According to DFT-r2SCAN, monoclinic Ag2 Au1 Ga8 (C2/m) has a field gradient Vzz (Ag) of 2.22 ×10²¹ V/m².